Computed values

compound	space group	case	theory	result
FeNiPd4	C2/m	-	r²SCAN	local magnetic moment on Fe 3.40 Bohr magnetons; local magnetic moment on Ni 1.02 Bohr magnetons
Tl3VSe4	I-43m	Pb_{Tl}, defect formation energy minimized over growth conditions	r²SCAN+rVV10 with HSE06 band edges	defect formation energy ΔHD,q (q = +1, EF = EV) -0.66 eV; defect formation energy ΔHD,q (q = 0, EF = EV) 0.82 eV
Rb6BaSnNb6O21	R3	-	r²SCAN	bulk modulus B 114 GPa
MnFeNi4	C2/m	-	r²SCAN	net magnetic moment μ 1.51 μB/atom